Simulation summary

At the r2SCAN+U+rVV10 level, the cesium potassium molybdenum bromide Cs2KMoBr6 (Fm-3m) shows a distance to the next valence band of its spin of 0.08 eV.
At the DFT (r2SCAN) level, intermetallic BaMg6Ga4 (P-6m2) shows a colour CIELAB (L*) of 86, a colour CIELAB (a*) of 0.00, a colour CIELAB (b*) of -1 and a colour CIELAB (C*) of 1.
At the DFT (r2SCAN) level, intermetallic NbPt9Cu2 (P4/mmm) shows an interband ε2 (3 eV) of 15 and an interband ε2 (5 eV) of 6.1.
At the r2SCAN+rVV10 level, a neutral Se vacancy (VSe) in bismuth selenide Bi8Se9 (R-3m) (Se-rich chemical potential, lattice site 6c, frac. coords. [0, 0, 0.06]) shows a formation energy of 1.97 eV.
According to DFT (r2SCAN), Zn at the Ti position (ZnTi) in hexagonal titanium diboride (1 of 8 replaced) has a lattice constant a of 3.020 Å, a lattice constant c of 3.265 Å, a mean distance from the doped site to its 12 nearest neighbours of 2.409 Å and a change in volume per atom of 0.997 %.
According to r2SCAN with HSE06 band edges, a Mg vacancy (VMg) in MgSiO3 (magnesium metasilicate) (Pbca) (Wyck. 8c, x/a = 0.14, y/b = 0.12, z/c = 0.51) has a transition level above valence band (-1/-2) of 2.93 eV and a transition level below conduction band (-1/-2) of 3.84 eV.
At the DFT (r2SCAN) level, intermetallic Au3Bi (P6_3/mmc) shows a volume of 20.9 Å³/atom.
At the DFT-LDA level, NaCl-type mercury sulfide (remark: doubtful) shows a shear modulus (Hill average) of 24.33 GPa, a Young's modulus (Hill average) of 67.05 GPa, a Poisson's ratio (Hill average) of 0.378, a longitudinal speed of sound in a polycrystal of 3.558 km/s, a transverse speed of sound in a polycrystal of 1.576 km/s and an elastic Debye temperature of 196.0 K. In experiments on HgS (cinnabar, P3121), the longitudinal speed of sound is 2.4 km/s and the transverse speed of sound is 1.27 km/s. In experiments on HgS (phase not stated), the Debye temperature is 152 K (calorimetric, extrapolated to 0 K).